Task: estimate the DFT-PBE result for Sc6TaNbO14 in C2.
Answer: conventional cell volume 526.0 Å³ and number of formula units Z 2

Task: estimate the DFT-r2SCAN result for Sr2MnO3 in Immm.
Answer: unit cell volume 176.4 Å³ and number of formula units Z 2

Q: What does PET-OMat-S (machine-learned potential) give for ScOs2 in P63/mmc?
A: The unit cell volume (Z = 4) is 202.2 Å³ and the volume per atom is 16.85 Å³.

Task: estimate the DFT-PBEsol result for stishovite (SiO2) in P42/mnm.
Answer: cell volume V 47.20 Å³ and number of atoms in the cell 6

Q: What does DFT-r2SCAN give for SnSi2Ge3 in I-4m2?
A: The volume of the unit cell (Z = 2) is 282.9 Å³.

Q: What does DFT-r2SCAN give for KSi8As3 in C2/m?
A: The unit cell volume is 1133 Å³, the number of formula units Z is 4 and the volume per atom is 23.61 Å³.

Task: estimate the DFT-r2SCAN result for Mo9Si in P63/mmc.
Answer: volume of the unit cell 315.4 Å³, number of formula units Z 2 and volume per atom 15.77 Å³

Q: What does r2SCAN+U give for rhombohedral LaFeO3?
A: The unit cell volume (hexagonal axes, Z = 6) is 364.8 Å³.

Task: estimate the r2SCAN+rVV10 result for BaSrNH in R-3m.
Answer: cell volume (hexagonal axes, Z = 6) 513.6 Å³

Q: What does DFT-r2SCAN give for Ru5PtAl6 in C2/m?
A: The unit cell volume is 320.2 Å³, the number of atoms in the cell is 24 and the volume per atom is 13.34 Å³.

Q: What does r2SCAN+rVV10 give for KNa2BP2 in C2/m?
A: The cell volume V (12 atoms) is 298.3 Å³.

Task: estimate the DFT-r2SCAN result for dhcp Pd in P63/mmc.
Answer: unit cell volume 60.00 Å³, number of atoms in the cell 4 and volume per atom 15.00 Å³

Q: What does DFT-PBEsol give for CsLi2Cl3 in Cmcm?
A: The unit cell volume is 623.3 Å³ and the number of atoms in the cell is 24.

Q: What does PET-OMAD-S+D3(BJ) (machine-learned potential) give for In5Ga2AlN8 in P3m1?
A: The unit cell volume (16 atoms) is 217.1 Å³.

Task: estimate the DFT-PBEsol result for CoNi2Zn in P4/mmm.
Answer: unit cell volume (4 atoms) 43.96 Å³

Q: What does r2SCAN+D3 give for RbOH·2H2O in P4mm?
A: The unit cell volume is 86.22 Å³, the number of formula units Z is 1 and the volume per atom is 9.580 Å³.

Task: estimate the MACE-MPA-0 (machine-learned potential) result for InGa3N3As in Cm.
Answer: volume of the unit cell 247.7 Å³, number of formula units Z 2 and volume per atom 15.48 Å³

Q: What does MACE-MPA-0+D3(BJ) (machine-learned potential) give for ordered InTe0.5Se0.5 in R3m?
A: The unit-cell volume (hexagonal axes, 12 atoms) is 388.2 Å³ and the volume per atom is 32.35 Å³.

Task: estimate the PET-OMat-S (machine-learned potential) result for HfGeSi2O8 in Pmmm.
Answer: volume of the unit cell (Z = 1) 117.2 Å³

Q: What does PET-OMat-S+D3(BJ) (machine-learned potential) give for Sn7GeAs8Se8 in P2?
A: The volume of the unit cell (24 atoms) is 669.9 Å³.

Q: What does DFT-PBEsol give for NdCuGa3 in I4mm?
A: The cell volume V is 180.6 Å³ and the number of atoms in the cell is 10.

Q: What does DFT-HSE06 give for InSi2 in R-3m?
A: The cell volume V (hexagonal axes) is 191.2 Å³ and the number of atoms in the cell is 9.

Q: What does DFT-PBEsol give for ScHfRuCo in F-43m?
A: The volume of the unit cell (16 atoms) is 248.7 Å³ and the volume per atom is 15.54 Å³.

Task: estimate the DFT-r2SCAN result for Y2Ga3Si in Pmm2.
Answer: unit cell volume 121.0 Å³ and number of atoms in the cell 6